[r²SCAN+rVV10] amorphous Si₀.₆₇Li₀.₃₃O₁.₅₁ (remark: a learned potential made the glass): mean Born effective charge (BEC) on lithium atoms = 1.05 e, mean Born effective charge (BEC) on oxygen atoms = -1.64 e, mean Born effective charge (BEC) on silicon atoms = 3.16 e
[DFT-HSE06] amorphous O-In (40 at.% In, balance O), O-site Se (Se_O) (remark: this method failed its lab check; a learned potential made the glass): σ[ε(+1/0)] over sites, level referenced to the VBM = 0.23 eV, σ[ε(+2/0)] over sites, level referenced to the VBM = 0.15 eV
[DFT-r2SCAN] orthorhombic Ag₃Zn₂In [Pmmn]: incompressibility = 88 GPa
[DFT-r2SCAN] orthorhombic Ba₄GaSbO₈ [Cmmm]: Ba RMS displacement per axis at 0 K = 0.035 Å, Ga RMS displacement per axis at 0 K = 0.039 Å, Sb RMS displacement per axis at 0 K = 0.029 Å, O RMS displacement per axis at 0 K = 0.060 Å
[DFT-r2SCAN] Ni2SeS [Cmm2]: shortest Ni–S bond length = 2.17 Å, shortest Ni–Se bond length = 2.33 Å
[DFT-r2SCAN] monoclinic Na₂CaZrSi₂O₇F₂ [P2₁/c]: ΔE_hull = 0.0 meV per atom, cohesive energy = 5.98 eV atom⁻¹, density = 3.33 g cm⁻³; vs expt.: density = 3.33 g/cm³ (burpalite)
[r²SCAN+rVV10] Cs2PaI5F [I4mm]: formation energy = -1.86 eV atom⁻¹
[HSE06+SOC] trigonal RbAu₃Se₂ [P-3m1], electrons: maximum PF/τ at 300 K = 7.2 ×10¹⁰ W/(m K² s), maximum PF/τ at 600 K = 26 ×10¹⁰ W/(m K² s), maximum PF/τ at 900 K = 48 ×10¹⁰ W/(m K² s)
[PBE+D3] orthorhombic Cs₂CuCl₄ [Pnma]: site-resolved spin magnetic moment of Cu = 0.50 μB
[HSE06+SOC] Pd5ZnSe [P4/mmm], holes: thermoelectric power at 900 K and a carrier density of 1e+18 cm⁻³ = 34 μV K⁻¹, thermoelectric power at 900 K and a carrier density of 1e+19 cm⁻³ = 34 μV K⁻¹, thermoelectric power at 900 K and a carrier density of 1e+20 cm⁻³ = 35 μV K⁻¹, thermoelectric power at 900 K and a carrier density of 1e+21 cm⁻³ = 35 μV K⁻¹
[PBE0] InP: characteristic Debye temperature Θ = 311 K; vs expt.: Debye temperature = 420 K (zincblende, 273 K, calorimetric)
[DFT-HSE06] orthorhombic CeHf₂MoO₈ [Cmmm]: largest sphere-integrated Mo moment magnitude = 1.08 μB
[DFT-r2SCAN] tetragonal BaYSe₂F [P4/mmm], -1% equibiaxial strain in (001): strain energy = 2.632 meV per atom, mean in-plane stress σ∥ (positive = tensile) = -1.591 GPa
[HSE06+SOC] rhombohedral Ag₃Bi₃SnSe₈ [R-3m]: intrinsic thermopower at 300 K = 169 μV K⁻¹, intrinsic thermopower at 600 K = 83 μV K⁻¹, intrinsic thermopower at 900 K = 79 μV K⁻¹
[DFT-HSE06] orthorhombic CsSm₂CuSe₄ [Cmcm] (remark: 4f levels left out): theoretical minimum direct band gap = 1.73 eV
[r²SCAN+rVV10] monoclinic Hf₃P₂S₃ [C2/m]: V/N = 18.3 Å^3/atom
[DD-RSH-CAM with spin-orbit coupling] orthorhombic ZrSn₂O₆ [Pmn2₁]: theoretical smallest vertical gap relative to the band gap Eg, both from DD-RSH-CAM = 0.00 eV
[DFT-HSE06] Cs7Ca4(N3)15 [P-1]: theoretical energy band gap = 5.29 eV
[r²SCAN+rVV10] tetragonal CuHgTe₂ [I-42d], (101) surface plane: surface energy σ = 0.45 J m⁻²
[r²SCAN+rVV10] Cs2Hg2CrBr4 [I4/mmm]: ΔE_hull = 30 meV per atom, cohesive energy = 2.66 eV atom⁻¹, density = 5.79 g cm⁻³, ΔEf with SOC = -1.228 eV atom⁻¹
[r²SCAN+SOC] orthorhombic YMnGa₂ [Cmcm]: anisotropy constant K = 0.24 MJ/m³, magnetic anisotropy energy (MAE) = 0.11 meV per magnetic atom, anisotropy field Ba = 1.2 T, hardness parameter κ = 1.04, BH_max limit = 56 kJ/m³, spin-only saturation magnetization μ₀M_s = 0.53 T
[r²SCAN+rVV10] NbOI2Cl [C2]: average atomic basin volume of niobium from Bader analysis = 11.7 Å^3, average atomic basin volume of oxygen from Bader analysis = 14.8 Å^3, average atomic basin volume of iodine from Bader analysis = 44.4 Å^3, average atomic basin volume of chlorine from Bader analysis = 28.8 Å^3
[r²SCAN+rVV10] Pt3S4 [R-3m], (0001) surface: surface energy σ = 0.28 J m⁻²
[MACE-MPA-0+D3(BJ) (machine-learned potential)] InGaS3 [Cmc21], -1% uniaxial strain along [100]: V/N = 21.9 Å^3/atom